DFT results

Task: estimate the r²SCAN result for LaMgCuP<sub>2</sub> (P3m1).
Answer: vibrational entropy (50 K) 15.5 J/(mol K), vibrational entropy (100 K) 50.5 J/(mol K), vibrational entropy (200 K) 112.0 J/(mol K), vibrational entropy (298 K) 155.5 J/(mol K), vibrational entropy (600 K) 238.5 J/(mol K) and vibrational entropy (1000 K) 301.5 J/(mol K)

Task: estimate the r²SCAN result for CeCuIn (P-62m).
Answer: energy above hull 0.0 meV/atom, cohesive energy 3.83 eV/atom, states at Fermi level 0.74 per eV per atom, unenhanced Sommerfeld coefficient 5.22 mJ/(mol K²) and density 7.78 g/cm³

Q: What does r²SCAN give for Pd<sub>3</sub>Te<sub>2</sub> (Cmcm)?
A: The energy above hull is 63 meV/atom, the cohesive energy is 3.70 eV/atom, the states at Fermi level is 0.52 per eV per atom, the unenhanced Sommerfeld coefficient is 6.10 mJ/(mol K²), the density is 9.62 g/cm³ and the formation energy with spin-orbit coupling is -0.322 eV/atom.
In the lab, Pd3Te2 (Cmcm) shows a density of 9.87 g/cm³ (Rh3Te2 type, X-ray density, X-ray diffraction).

Task: estimate the r²SCAN result for Ag<sub>3</sub>MnSc<sub>3</sub>Se<sub>8</sub> (R-3m).
Answer: energy above hull 59 meV/atom, cohesive energy 4.04 eV/atom, states at Fermi level 0.07 per eV per atom, unenhanced Sommerfeld coefficient 2.4 mJ/(mol K²) and density 5.54 g/cm³